Li6O2(O2) (C2/m), temperature: 300 | Boltzmann equation in r2SCAN | mean lattice thermal conductivity in r2SCAN at 300 K 7.16 W/(m K) | lattice thermal conductivity in its worst direction at 300 K by the Boltzmann equation in r2SCAN 6.08 W/(m K) | ratio of the best direction's lattice thermal conductivity to the worst's at 300 K by the Boltzmann equation in r2SCAN 1.35 | mean width of the phonons, as a share of their frequency, in r2SCAN at 300 K 3.8 % | share of the lattice thermal conductivity that is tunnelling between modes at 300 K by the Boltzmann equation in r2SCAN 12 %
tetragonal LiBO2, temperature: 300 | Boltzmann equation in r2SCAN | mean lattice thermal conductivity in r2SCAN at 300 K 35.22 W/(m K) | lattice thermal conductivity in its worst direction at 300 K by the Boltzmann equation in r2SCAN 33.95 W/(m K) | mean width of the phonons, as a share of their frequency, in r2SCAN at 300 K 0.8 % | share of the lattice thermal conductivity that is tunnelling between modes at 300 K by the Boltzmann equation in r2SCAN 1 %
LuYSc2O6 (Pmc21), temperature: 300 | Boltzmann equation in r2SCAN | mean lattice thermal conductivity in r2SCAN at 300 K 2.1 W/(m K)
Na3SbO4 (P2/c) | Boltzmann equation in r2SCAN | mean lattice thermal conductivity in r2SCAN at 300 K 3.36 W/(m K)
potassium sodium magnesium chloride (K3NaMgCl6) (R-3c), temperature: 300 | Boltzmann equation in r2SCAN | mean lattice thermal conductivity in r2SCAN at 300 K 0.76 W/(m K) | lattice thermal conductivity in its worst direction at 300 K by the Boltzmann equation in r2SCAN 0.70 W/(m K) | ratio of the best direction's lattice thermal conductivity to the worst's at 300 K by the Boltzmann equation in r2SCAN 1.26 | mean width of the phonons, as a share of their frequency, at 300 K by the Boltzmann equation in r2SCAN 5.9 % | share of the lattice thermal conductivity that is tunnelling between modes at 300 K by the Boltzmann equation in r2SCAN 33 %
Ho6BiSbO6 (Cm), temperature: 300 | Boltzmann equation in r2SCAN | mean lattice thermal conductivity in r2SCAN at 300 K 1.7 W/(m K) | lattice thermal conductivity in its worst direction at 300 K by the Boltzmann equation in r2SCAN 1.35 W/(m K) | ratio of the best direction's lattice thermal conductivity to the worst's at 300 K by the Boltzmann equation in r2SCAN 1.61 | mean width of the phonons, as a share of their frequency, in r2SCAN at 300 K 4.3 % | share of the lattice thermal conductivity that is tunnelling between modes at 300 K by the Boltzmann equation in r2SCAN 15 %
lithium tantalum oxide (Li7TaO6) (R3) | Boltzmann equation in r2SCAN | mean lattice thermal conductivity in r2SCAN at 300 K 3.7 W/(m K)
potassium scandium oxide (KScO2) (R-3m), temperature: 300 | Boltzmann equation in r2SCAN | mean lattice thermal conductivity in r2SCAN at 300 K 9.9 W/(m K)
LuAl3(BO3)4 (R32), temperature: 300 | Boltzmann equation in r2SCAN | mean lattice thermal conductivity in r2SCAN at 300 K 9.7 W/(m K) | lattice thermal conductivity in its worst direction at 300 K by the Boltzmann equation in r2SCAN 9.50 W/(m K) | ratio of the best direction's lattice thermal conductivity to the worst's at 300 K by the Boltzmann equation in r2SCAN 1.07 | mean width of the phonons, as a share of their frequency, at 300 K by the Boltzmann equation in r2SCAN 1.0 % | share of the lattice thermal conductivity that is tunnelling between modes at 300 K by the Boltzmann equation in r2SCAN 6 %
radium zirconium oxide (RaZrO3) (Pm-3m), temperature: 300 | Boltzmann equation in r2SCAN | mean lattice thermal conductivity in r2SCAN at 300 K 9.01 W/(m K)
CuGa2Ge2P5 (C2), temperature: 300 | Boltzmann equation in r2SCAN | mean lattice thermal conductivity in r2SCAN at 300 K 44.9 W/(m K)
Ba3Sc2O5Cl2 (I4/mmm), temperature: 300 | Boltzmann equation in r2SCAN | mean lattice thermal conductivity in r2SCAN at 300 K 3.88 W/(m K) | lattice thermal conductivity in its worst direction at 300 K by the Boltzmann equation in r2SCAN 1.23 W/(m K) | ratio of the best direction's lattice thermal conductivity to the worst's at 300 K by the Boltzmann equation in r2SCAN 4.25 | mean width of the phonons, as a share of their frequency, at 300 K by the Boltzmann equation in r2SCAN 2.3 % | share of the lattice thermal conductivity that is tunnelling between modes at 300 K by the Boltzmann equation in r2SCAN 6 %
ThTi2O6 (C2/c) | Boltzmann equation in r2SCAN | mean lattice thermal conductivity in r2SCAN at 300 K 4.2 W/(m K)
cubic Na2WO4, temperature: 300 | Boltzmann equation in r2SCAN | mean lattice thermal conductivity in r2SCAN at 300 K 2.43 W/(m K) | lattice thermal conductivity in its worst direction at 300 K by the Boltzmann equation in r2SCAN 2.43 W/(m K) | ratio of the best direction's lattice thermal conductivity to the worst's at 300 K by the Boltzmann equation in r2SCAN 1.00 | mean width of the phonons, as a share of their frequency, at 300 K by the Boltzmann equation in r2SCAN 3.1 % | share of the lattice thermal conductivity that is tunnelling between modes at 300 K by the Boltzmann equation in r2SCAN 13 %